Computed values

ordered AlAs0.2Sb0.8 (space group I-4), Te-for-Sb substitution, 1 in 16
functional: MS1
remark: doubtful: it includes the strain energy of another functional's geometry
substitutional energy: 0.64 eV

AuIn (space group Cmcm)
functional: r2SCAN meta-GGA
plasma frequency ωp: 7.47 eV
root-mean-square Fermi velocity: 12.6 ×10⁵ m/s
ρ0λ product: 11.5 ×10⁻¹⁶ Ω m²
lowest Drude plasma frequency: 6.93 eV
highest plasma frequency ωp in any direction: 8.16 eV
electrical resistivity times electron mean free path (ρ·λ) for transport along the best axis: 9.91 ×10⁻¹⁶ Ω m²

Mo2O4(P2O7) (space group Pnma), N-for-O substitution, site 4c at 0.41 0.25 0.86
functional: r²SCAN with HSE06 band edges
ZPL energy for hole capture by the -1 charge state: 2.21 eV

HgIn2Se4 (space group I-4)
functional: r²SCAN+rVV10 and r²SCAN
elastic constant C16: 0.6 GPa

Ga(SeO4)F (space group C2/c)
functional: HSE06 hybrid DFT
formation energy from the elements: -1.32 eV atom⁻¹

ordered In0.25Al0.75P0.25Sb0.75 (space group Pmm2)
functional: DFT (PBEsol)
compression modulus: 57 GPa

Rb2Al2O(AsO4)2 (space group P-1)
functional: r²SCAN shifted to the HSE06 gap
direct-transition absorption onset at α = 1 × 10⁴ cm⁻¹: 6.15 eV
calculated absorption threshold measured from the band-gap energy: 0.34 eV
direct-transition absorption onset at α = 10 × 10⁴ cm⁻¹: 7.17 eV
α at 589 nm (direct transitions only): 0.00 per μm
ideal PCE at 0.5 μm absorber thickness (direct transitions only): 0.0 %

Sc4CN (space group P2/m)
functional: r2SCAN meta-GGA
spectral position of the reflectivity minimum: 580 nm
reflectivity at the dip: 24 %

YNp2O6 (space group P-1)
functional: r²SCAN+U
Js: 0.50 T

HfFeRuSi (space group F-43m)
functional: r2SCAN meta-GGA
volume per atom: 13.6 Å3/atom

Hg3SnH4 (space group P-1)
functional: r2SCAN meta-GGA
spectral position of the reflectivity minimum: 520 nm
reflectivity at the dip: 52 %

ScHfRuCo (space group F-43m)
functional: DFT (PBEsol)
Debye temperature from elastic wave velocities: 371.7 K

non-crystalline C67H33 (2.654 g/cc)
functional: r²SCAN+rVV10
remark: a learned potential made the glass; the glass is under strong stress
Cahill-Pohl minimum thermal conductivity at 300 K: 2.0 W m-1 K-1
Cahill–Pohl κ_min in the high-temperature limit: 5.9 W m-1 K-1
longitudinal sound velocity: 14.5 km s⁻¹
shear sound velocity: 8.66 km s⁻¹

MgBe2Te3 (space group Cc), Al-for-Be substitution, site 4a at 0.5 0.24 0.99, in the growth that favours it most
functional: r²SCAN+rVV10 with HSE06 band edges
formation energy at the VBM for charge state +1: -1.09 eV
formation energy at the VBM for charge state -1: 3.57 eV

non-crystalline As20Te53S27
functional: r²SCAN+rVV10
remark: a learned potential made the glass
mass per unit volume: 4.80 g/cm3

CsCdPbAs2 (space group C2/m)
functional: r²SCAN+rVV10
zz component of the Pb electric-field-gradient tensor in its principal axis system: 13.2 ×10²¹ V/m²
Pb quadrupolar asymmetry parameter ηQ: 0.84